{"compound": "NaLi2AcBi2", "space_group": "P-3m1", "method": "r²SCAN+rVV10", "mean phonon frequency (Na) [cm-1]": 148, "mean phonon frequency (Li) [cm-1]": 283, "mean phonon frequency (Ac) [cm-1]": 72, "mean phonon frequency (Bi) [cm-1]": 72}
{"compound": "Ba3SrTa2O9", "space_group": "P63/m", "method": "r2SCAN meta-GGA", "mean phonon frequency (Ba) [cm-1]": 91, "mean phonon frequency (Sr) [cm-1]": 164, "mean phonon frequency (Ta) [cm-1]": 178, "mean phonon frequency (O) [cm-1]": 390}
{"compound": "BaSi2-type BaGe2", "method": "r2SCAN meta-GGA", "mean phonon frequency (Ba) [cm-1]": 75, "mean phonon frequency (Ge) [cm-1]": 139}
{"compound": "La4Cu6MnS10", "space_group": "P-1", "method": "r2SCAN meta-GGA", "mean phonon frequency (La) [cm-1]": 108, "mean phonon frequency (Cu) [cm-1]": 113, "mean phonon frequency (Mn) [cm-1]": 110, "mean phonon frequency (S) [cm-1]": 233}
{"compound": "CsAlF4", "space_group": "P-62m", "method": "r2SCAN meta-GGA", "mean phonon frequency (Cs) [cm-1]": 66, "mean phonon frequency (Al) [cm-1]": 454, "mean phonon frequency (F) [cm-1]": 316}
{"compound": "BaMoF6", "space_group": "P-1", "method": "r²SCAN+U", "mean phonon frequency (Ba) [cm-1]": 90, "mean phonon frequency (Mo) [cm-1]": 257, "mean phonon frequency (F) [cm-1]": 286}
{"compound": "La2Zr2O5S2", "space_group": "I4/mmm", "method": "r2SCAN meta-GGA", "mean phonon frequency (La) [cm-1]": 130, "mean phonon frequency (Zr) [cm-1]": 234, "mean phonon frequency (O) [cm-1]": 388, "mean phonon frequency (S) [cm-1]": 232}
{"compound": "Ca6N2Se3", "space_group": "R-3c", "method": "r2SCAN meta-GGA", "mean phonon frequency (Ca) [cm-1]": 191, "mean phonon frequency (N) [cm-1]": 398, "mean phonon frequency (Se) [cm-1]": 120}